Calculated properties

compound  symmetry  theory  result
trigonal Ca1 O6 Ru1 Sc1  P-31c  r2SCAN meta-GGA  zz component of the Ca electric-field-gradient tensor in its principal axis system -0.68 ×10²¹ V/m²; asymmetry parameter η of the Ca EFG tensor 0.00; absolute value of eQV_zz/h at the calcium nucleus 0.666 MHz; Ca NQR frequency ν_NQR (highest line) 0.143 MHz; zz component of the Sc electric-field-gradient tensor in its principal axis system 1.23 ×10²¹ V/m²; asymmetry parameter η of the Sc EFG tensor 0.00
Sc2Co5CuB2  P4/mbm  r2SCAN meta-GGA  zz component of the Sc electric-field-gradient tensor in its principal axis system 3.07 ×10²¹ V/m²; asymmetry parameter η of the Sc EFG tensor 0.97; absolute value of eQV_zz/h at the scandium nucleus 16.3 MHz; Sc NQR frequency ν_NQR (highest line) 3.15 MHz; zz component of the Cu electric-field-gradient tensor in its principal axis system 0.09 ×10²¹ V/m²; asymmetry parameter η of the Cu EFG tensor 0.00
tetragonal Ag1 Ge2 Sc1  P4/mmm  r2SCAN meta-GGA  zz component of the Sc electric-field-gradient tensor in its principal axis system -0.22 ×10²¹ V/m²; asymmetry parameter η of the Sc EFG tensor 0.00; absolute value of eQV_zz/h at the scandium nucleus 1.19 MHz; Sc NQR frequency ν_NQR (highest line) 0.255 MHz; zz component of the Ag electric-field-gradient tensor in its principal axis system 0.83 ×10²¹ V/m²; asymmetry parameter η of the Ag EFG tensor 0.00
orthorhombic Cr1 V5  Cmmm  r2SCAN meta-GGA  zz component of the Cr electric-field-gradient tensor in its principal axis system 0.14 ×10²¹ V/m²; asymmetry parameter η of the Cr EFG tensor 0.89; absolute value of eQV_zz/h at the chromium nucleus 0.518 MHz; Cr NQR frequency ν_NQR (highest line) 0.291 MHz
monoclinic Rb2 S6 Th1 U1  P2_1/c  r²SCAN+rVV10  zz component of the Rb electric-field-gradient tensor in its principal axis system 0.99 ×10²¹ V/m²; asymmetry parameter η of the Rb EFG tensor 0.98; absolute value of eQV_zz/h at the rubidium nucleus 3.19 MHz; Rb NQR frequency ν_NQR (highest line) 1.83 MHz; zz component of the Th electric-field-gradient tensor in its principal axis system 1.15 ×10²¹ V/m²; asymmetry parameter η of the Th EFG tensor 0.72
monoclinic In4 Ir1 S2  C2/m  r²SCAN+rVV10  zz component of the S electric-field-gradient tensor in its principal axis system -3.79 ×10²¹ V/m²; asymmetry parameter η of the S EFG tensor 0.98; absolute value of eQV_zz/h at the sulfur nucleus 6.36 MHz; S NQR frequency ν_NQR (highest line) 3.65 MHz
tetragonal Ag1 Au1 Si2 Yb1  I-4m2  r2SCAN meta-GGA  zz component of the Ag electric-field-gradient tensor in its principal axis system -2.21 ×10²¹ V/m²; asymmetry parameter η of the Ag EFG tensor 0.00; zz component of the Si electric-field-gradient tensor in its principal axis system 0.70 ×10²¹ V/m²
orthorhombic Ag1 Cu1 Hf1 Se3  Cmcm  r2SCAN meta-GGA  zz component of the Hf electric-field-gradient tensor in its principal axis system 11.7 ×10²¹ V/m²; asymmetry parameter η of the Hf EFG tensor 0.25; absolute value of eQV_zz/h at the hafnium nucleus 950 MHz; Hf NQR frequency ν_NQR (highest line) 202 MHz